Calculated properties

1. orthorhombic Al1 Cu1 Sc2 (Amm2, #38): r²SCAN DOS at the Fermi level 0.72 per eV per atom
2. Y2Sn (Pnma): r²SCAN DOS at the Fermi level 0.48 per eV per atom
3. monoclinic Cu4 Sr3 Zn4 (C2/m, #12): r²SCAN DOS at the Fermi level 0.52 per eV per atom
4. orthorhombic Mo1 Pt2 (Immm, #71): r²SCAN DOS at the Fermi level 0.60 per eV per atom